Simulation summary

Ca2BN2Cl in R-3m
functional: DFT-LDA
conventional cell volume (hexagonal axes, 18 atoms): 297.0 Å³

Sr2CuO2ClBr in I4mm
functional: DFT (PBEsol)
cell volume V (14 atoms): 255.7 Å³

aluminum chromium zirconium nitride (AlCrZr12N16) in P4/mmm
functional: r2SCAN meta-GGA
unit-cell volume (Z = 1): 365.7 Å³

scandium iron zinc carbide (Sc2FeZnC) in C2/m
functional: SevenNet-l3i5 (machine-learned potential)
cell volume V: 155.3 Å³
number of atoms in the cell: 10

boron phosphide in P6_3/mmc
functional: DFT-LDA
unit-cell volume: 61.64 Å³
number of formula units Z: 2

RuMoN2 in R-3m
functional: optB88-vdW
unit cell volume (hexagonal axes, Z = 3): 121.4 Å³
volume per atom: 10.12 Å³

intermetallic Au7Cu in Fm-3m
functional: vdW-DF3-opt1
volume of the unit cell: 534.2 Å³
number of atoms in the cell: 32

intermetallic TiCo2Bi in Fm-3m
functional: DFT-LDA
remark: doubtful
volume of the conventional unit cell: 223.1 Å³
number of atoms in the cell: 16
volume per atom: 13.94 Å³

C4H10Cl2N6O4Zn in P2_1/c
functional: DFT (PBEsol)
conventional cell volume (54 atoms): 568.8 Å³
volume per atom: 10.53 Å³

Au3Ni in P63/mmc
functional: r2SCAN meta-GGA
conventional cell volume: 126.5 Å³
number of formula units Z: 2

K2FeP2S6 in P2_1/c
functional: r2SCAN meta-GGA
unit cell volume: 541.0 Å³
number of formula units Z: 2
volume per atom: 24.59 Å³

RbInAsH in P63mc
functional: HSE06 hybrid DFT
volume of the unit cell (Z = 2): 212.7 Å³

Cs2AgInBr2Cl4 in I4/mmm
functional: RPBE
unit-cell volume (20 atoms): 676.6 Å³

antifluorite potassium hexachlororhenate
functional: SevenNet-0 (machine-learned potential)
remark: not the ground state
unit cell volume (36 atoms): 1029 Å³

Ga3AsSb2 in Cm
functional: DFT (PBEsol)
unit cell volume: 255.7 Å³
number of atoms in the cell: 12

CsCl-type MgRh in Pm-3m
functional: PET-MAD-S 1.6 (machine-learned potential)
unit cell volume: 29.41 Å³
number of atoms in the cell: 2

calcium titanium iridium germanide (CaTiIr2Ge) in I-4m2
functional: DFT (PBEsol)
volume of the conventional unit cell: 181.7 Å³
number of atoms in the cell: 10

tin germanide (Sn7Ge9) in P3m1
functional: PET-OMAD-S (machine-learned potential)
conventional cell volume: 445.5 Å³
number of atoms in the cell: 16

La2Pt4Ge3P in P4mm
functional: r2SCAN meta-GGA
volume of the conventional unit cell: 190.3 Å³
number of atoms in the cell: 10
volume per atom: 19.03 Å³

Na2GeB3 in R-3m
functional: r²SCAN+rVV10
unit cell volume (hexagonal axes, 36 atoms): 536.8 Å³
volume per atom: 14.91 Å³

Cu3Mg2CdP4 in P-42m
functional: DFT (PBEsol)
unit cell volume (Z = 1): 178.0 Å³

Sn2GeSi in P-4m2
functional: DFT (PBEsol)
cell volume: 110.9 Å³
number of formula units Z: 1
volume per atom: 27.73 Å³

SrCu3Au2 in P6/mmm
functional: r2SCAN meta-GGA
volume of the conventional unit cell: 107.9 Å³
number of formula units Z: 1
volume per atom: 17.99 Å³

intermetallic TiZn5 in P2/m
functional: SOGGA
unit cell volume: 84.42 Å³
number of formula units Z: 1

TaNbN2 in P-6m2
functional: PET-OMat-S (machine-learned potential)
volume of the conventional unit cell (4 atoms): 43.36 Å³

K2Ga2Sb2O7 in P-3m1
functional: r²SCAN+rVV10
conventional cell volume: 230.1 Å³
number of atoms in the cell: 13

lithium hafnium nitride (Li5Hf3N6) in P31m
functional: r2SCAN meta-GGA
unit cell volume: 147.3 Å³
number of formula units Z: 1

lutetium scandium nitride (LuScN2) in R-3m
functional: r2SCAN meta-GGA
cell volume V (hexagonal axes, 12 atoms): 148.0 Å³
volume per atom: 12.33 Å³

Pb6SSe4Te in P3m1
functional: DFT (PBEsol)
volume of the conventional unit cell: 344.9 Å³
number of atoms in the cell: 12
volume per atom: 28.75 Å³

In2Sb2SeTe5 in Cm
functional: DFT-LDA
unit cell volume: 597.5 Å³
number of atoms in the cell: 20
volume per atom: 29.87 Å³

vanadium dioxide in Pca2_1
functional: DFT (PBE)
unit cell volume (Z = 4): 108.2 Å³

intermetallic CuIn3 in Pm-3m
functional: PET-MAD-S 1.6 (machine-learned potential)
volume of the conventional unit cell (Z = 1): 85.59 Å³